DFT results

Formula; Symmetry; Theory; Highest Γ-point phonon frequency including LO–TO splitting [cm^-1]
Nd₃FeO₆; Cmc2₁, No. 36; r²SCAN, with HSE06's ε∞; 655